trigonal Pb₂Bi₂Te₂Se₃ [P-3m1], scheme: MBD-FI, parts: layers by HSE06 without dispersion (on r²SCAN+rVV10's structures) => exfoliation energy per unit area from dispersion-uncorrected HSE06 0.7 meV/Å^2